According to DFT-r2SCAN, orthorhombic Al2CO (Pna21) has a volume per atom of 11.1 Å³ per atom.